Calculations on triclinic Nb2S9 [P-1, No. 2] with r²SCAN+rVV10 yield an average self-force constant of Nb of 395 N/m and an average self-force constant of S of 169 N/m.
Calculations on monoclinic Bi14O16(SeO4)5 [C2, No. 5] with r2SCAN yield an energy above the hull (EAH) of 0.0 meV per atom, an E_coh of 3.82 eV atom⁻¹, a calculated density of 7.91 g/cm^3 and a formation energy with SOC of -1.031 eV atom⁻¹.
Calculations on trigonal diniobium carbide [P-3m1, No. 164] (shear strain of +2.4% between the [1-100] and [11-20] directions) with HSEsol yield a calculated bandgap of 0.00 eV. Experimentally, unstrained NbC0.5 (alloy, orthorhombic) has a band gap of 0 eV (a metal, no gap).
With r2SCAN, we obtain for BaCa4Mg5 [P4/mmm] a wavelength of the reflectance dip of 390 nm and a reflectance at the dip of 53 %.
Calculations on monoclinic Fe2Pd4Au3 [C2/m, No. 12] with r2SCAN yield a shear modulus of elasticity of 38.9 GPa, a Young's modulus of 108 GPa, a Poisson ratio of 0.39, a calculated density of 13.6 g/cm^3, a bulk modulus −V(∂P/∂V) of 168 GPa and an elastic anisotropy (universal index) of 1.7.
Calculations on a Si-for-vanadium substitution in triclinic Bi4V2O11 [P-1, No. 2] with r²SCAN with HSE06 band edges (remark: further charges may be stable) yield a spectral width of the emission at T = 300 K (e⁻ capture, initial q = 0) of 0.72 eV.
Calculations on cubic krypton [Fm-3m, No. 225] (pressurized to 2 GPa) with HSE06+D3 yield a calculated bandgap of 8.85 eV. In experiments on Kr (solid, Fm-3m) at ambient pressure, the band gap is 11.7 eV (20 K, optical absorption).
With r2SCAN, we obtain for La2PdAl3 [P63/mmc] an average net Bader charge per La atom of 1.09 e, an average net Bader charge per Pd atom of -1.96 e and an average net Bader charge per Al atom of -0.07 e.
Calculations on hexagonal Hf3Ti2Ga3 [P6_3/mcm, No. 193] with r2SCAN yield an atomic volume of 18.1 Å³ per atom.
Calculations on SmMnGe [P4/nmm] with MS-B86bl yield a net spin moment of 2.86 μB/atom.
Calculations on mobile electrons in monoclinic Ca2Sb2S5 [P2_1/c, No. 14] with HSE06+SOC yield a peak relaxation-time-normalized power factor at 300 K of 19 ×10¹⁰ W/(m K² s), a peak relaxation-time-normalized power factor at 600 K of 30 ×10¹⁰ W/(m K² s) and a peak relaxation-time-normalized power factor at 900 K of 37 ×10¹⁰ W/(m K² s).
With Boltzmann equation in r²SCAN+rVV10, we obtain for monoclinic LiCrBr4 [P2/c, No. 13] (temperature: 300) a mean ratio of phonon line width to phonon frequency at 300 K (DFT-BTE, r2SCAN) of 5.07 % and an off-diagonal fraction κOD/κL at 300 K (BTE, r2SCAN) of 6.53 %.